Compound, Symmetry, Theory, Result
AgPdTeO6, P-31c, DFT (r2SCAN), magnon bandwidth 227 meV
Sb1 Se1 V1, C2/m, DFT (r2SCAN), magnon bandwidth 355 meV; minimum spin-wave velocity 12 km s⁻¹